DFT results

compound	symmetry	functional	remark	result
a-TaScTiLaOx (Ta:Sc:Ti:La = 59:23:13:5)	-	r2SCAN+rVV10	a learned potential made the glass	mass density ρ_m 6.661 g/cm3; Young's modulus 105.264 GPa; average number of nearest neighbors per cation 5.838; average nearest-neighbor bond length 2.031 Å; formation energy per atom -3.255 eV/atom
La3GeS6	Cmc21	r2SCAN+rVV10	-	mass per unit volume 4.29 g/cm3
RuIr4Ni	Amm2	DFT (PBEsol)	-	mass per unit volume 19.07 g/cm3; mean nearest-neighbor separation 2.636 Å; cell parameter a 4.302 Å; b-axis lattice constant 2.705 Å; lattice parameter c 13.90 Å; mean bond length between the Ir site and its 12 nearest neighbours 2.674 Å
a-Ge–As–Se (26 at.% Ge, 38 at.% As and 36 at.% Se)	-	r2SCAN+rVV10	a learned potential made the glass	dens. 4.59 g/cm3